First-principles data

According to PBEsol+DMFT, Cu2Ta3NbSb6 (space group Fmm2) has an electronic specific heat coefficient of 16.44 mJ/(mol K²).
At the PBEsol+DMFT level, Co5Ti (space group No. 216) shows an electronic specific heat coefficient of 76.80 mJ/(mol K²).
At the r2SCAN level, AlBa4SbO8 (space group No. 65) shows a Cv(50 K) of 60 J/(mol K), a Cv(100 K) of 141 J/(mol K), a Cv(200 K) of 242 J/(mol K), a Cv(298 K) of 288 J/(mol K), a Cv(600 K) of 332 J/(mol K) and a Cv(1000 K) of 343 J/(mol K).
At the r2SCAN level, Ni15Mn2Sc2 (space group No. 166) shows an energy above the hull (EAH) of 63 meV per atom, a cohesive energy (E_coh) of 4.63 eV per atom, a N(EF) of 0.87 per eV per atom, a γ_band of 39.1 mJ/(mol K²) and a crystallographic density Dx of 7.80 g/cm^3.
According to r2SCAN+rVV10, W2TiSe2S4 (space group No. 156) has an energy above the hull (EAH) of 108 meV per atom, a cohesive energy (E_coh) of 5.32 eV per atom, a N(EF) of 0.07 per eV per atom, a γ_band of 1.44 mJ/(mol K²), a crystallographic density Dx of 6.53 g/cm^3 and a formation energy E_f calculated with spin–orbit coupling (SOC) of -0.921 eV per atom.
At the r2SCAN+rVV10 level, Ba2AsSe4 (space group P21/m) shows an energy above the hull (EAH) of 71 meV per atom, a cohesive energy (E_coh) of 4.03 eV per atom, a N(EF) of 0.36 per eV per atom, a γ_band of 5.88 mJ/(mol K²) and a crystallographic density Dx of 5.24 g/cm^3.
According to r2SCAN+U+rVV10, Mn3CaCl8 (space group No. 166) has a S_vib at 50 K of 46 J/(mol K), a S_vib at 100 K of 139 J/(mol K), a S_vib at 200 K of 299 J/(mol K), a S_vib at 298 K of 407 J/(mol K), a S_vib at 600 K of 610 J/(mol K) and a S_vib at 1000 K of 761 J/(mol K).
At the r2SCAN level, ordered Ba0.25Sr0.75Al2 (space group No. 160) shows an energy above the hull (EAH) of 37 meV per atom, a cohesive energy (E_coh) of 3.28 eV per atom, a N(EF) of 0.49 per eV per atom, a γ_band of 3.42 mJ/(mol K²) and a crystallographic density Dx of 3.55 g/cm^3.
According to r2SCAN+rVV10, ZrAt2Cl (space group No. 63) has an energy above the hull (EAH) of 8 meV per atom, a N(EF) of 0.22 per eV per atom, a γ_band of 2.04 mJ/(mol K²), a crystallographic density Dx of 6.22 g/cm^3 and a formation energy E_f calculated with spin–orbit coupling (SOC) of -1.162 eV per atom.
According to r2SCAN, Ga6Ag2Mg (space group No. 191) has an energy above the hull (EAH) of 135 meV per atom, a cohesive energy (E_coh) of 2.64 eV per atom, a N(EF) of 0.35 per eV per atom, a γ_band of 7.29 mJ/(mol K²) and a crystallographic density Dx of 6.82 g/cm^3.
At the r2SCAN level, GaAg2Ba (space group No. 166) shows an energy above the hull (EAH) of 67 meV per atom, a cohesive energy (E_coh) of 2.92 eV per atom, a N(EF) of 0.51 per eV per atom, a γ_band of 4.80 mJ/(mol K²) and a crystallographic density Dx of 6.61 g/cm^3.
At the r2SCAN level, CuNi5 (space group No. 187) shows an energy above the hull (EAH) of 49 meV per atom, a cohesive energy (E_coh) of 4.48 eV per atom, a N(EF) of 1.08 per eV per atom, a γ_band of 15.30 mJ/(mol K²) and a crystallographic density Dx of 9.23 g/cm^3.
At the PBEsol+DMFT level, Nb5Ba2O9 (space group No. 123) ((100) plane strained biaxially by +1.5%) shows an electronic specific heat coefficient of 9.18 mJ/(mol K²).
At the r2SCAN level, Ti4MnPd (space group P4/mmm) shows an energy above the hull (EAH) of 45 meV per atom, a cohesive energy (E_coh) of 4.57 eV per atom, a N(EF) of 1.07 per eV per atom, a γ_band of 15.18 mJ/(mol K²) and a crystallographic density Dx of 6.25 g/cm^3.
At the r2SCAN level, Ga4Pt3MnLa2 (space group No. 115) shows an energy above the hull (EAH) of 23 meV per atom, a cohesive energy (E_coh) of 4.90 eV per atom, a N(EF) of 0.62 per eV per atom, a γ_band of 14.6 mJ/(mol K²), a crystallographic density Dx of 10.12 g/cm^3 and a formation energy E_f calculated with spin–orbit coupling (SOC) of -0.938 eV per atom.
At the r2SCAN level, GaPt9Sc2 (space group No. 123) shows an energy above the hull (EAH) of 2 meV per atom, a cohesive energy (E_coh) of 6.07 eV per atom, a N(EF) of 0.67 per eV per atom, a γ_band of 19.1 mJ/(mol K²), a crystallographic density Dx of 17.13 g/cm^3 and a formation energy E_f calculated with spin–orbit coupling (SOC) of -0.872 eV per atom.
According to r2SCAN+rVV10, a-C85Si15 (density 2.808 g/cm³) (remark: a learned potential made the glass) has a vibrational entropy at 300 K of 0.789 k_B per atom and a ZPE of 145 meV per atom.
According to PBEsol, quasi-harmonic to first order, at constant pressure, with the electrons' part, if any, Ba2LaIn4B4N4 (space group P-6m2) has a heat capacity at constant pressure at 300 K by PBEsol of 267 J/(mol K).
According to PET-OMat, harmonic, on a structure that the potential relaxed and DFT didn't, Co3O5Te (space group No. 2) has an ω_upper/ω_lower of the lowest phonon gap (MLIP, 1 if none) of 1.02, an EZP (ML potential) of 54.2 meV per atom and a vibrational entropy at 298 K by a learned potential of 210.6 J/(mol K).
At the r2SCAN+rVV10 level, Ce3SrS6 (space group No. 11) shows an energy above the hull (EAH) of 41 meV per atom, a cohesive energy (E_coh) of 5.66 eV per atom, a N(EF) of 1.07 per eV per atom, a γ_band of 25.3 mJ/(mol K²) and a crystallographic density Dx of 4.51 g/cm^3.
At the PBEsol+DMFT level, CoIrSc2 (space group No. 225) shows an electronic specific heat coefficient of 5.888 mJ/(mol K²).
At the r2SCAN level, Pt2MgGa (space group P4/mmm) shows a lowest zone-centre optic mode frequency (negative when imaginary) of 63.14 cm⁻¹, a mean linear thermal expansivity at 300 K of 12.55 ×10⁻⁶ K⁻¹, a mean Gruneisen parameter ⟨γ⟩ (300 K) of 2.307, a heat capacity at constant pressure (300 K) of 97.60 J/(mol K) and a 298.15 K entropy of 145.92 J/(mol K).
At the r2SCAN level, GaRuNiCr (space group No. 216) shows an energy above the hull (EAH) of 29 meV per atom, a cohesive energy (E_coh) of 4.52 eV per atom, a N(EF) of 0.46 per eV per atom, a γ_band of 4.32 mJ/(mol K²) and a crystallographic density Dx of 9.21 g/cm^3.
According to r2SCAN+rVV10, Cr2GeVTe6 (space group No. 146) has an energy above the hull (EAH) of 109 meV per atom, a cohesive energy (E_coh) of 3.46 eV per atom, a N(EF) of 0.37 per eV per atom, a γ_band of 8.6 mJ/(mol K²), a crystallographic density Dx of 6.35 g/cm^3 and a formation energy E_f calculated with spin–orbit coupling (SOC) of -0.306 eV per atom.